Compound, Space group, Case, observed, Theory, Remark, Computed band gap [eV]
Ti3GeO8, P2/m, -, -, DD-RSH-CAM with spin-orbit coupling, -, 4.01
Zn3S2Te, P3m1, "(11-20) slab, d_slab = 7.9 Å", -, HISS, -, 3.17
α-Zn3P2, P42/nmc, -, "band gap = 1.5 eV (tetragonal, direct)", LAK, -, 0.98
KPtAu3C6N6, P312, -, -, HSE06, "doubtful: a missing or small moment may come from starting with too little spin, or none", 0.00
Rb2Ti(PO4)2, P-3, -, -, HSE06, -, 4.54
V3S4 (trivanadium tetrasulfide), P63/m, -, -, HSE06, -, 1.09
LiNdO2, P21/c, -, -, HSE06, 4f levels left out, 5.05
YMn2Ge2, I4/mmm, -, -, r2SCAN+SOC, -, 0.00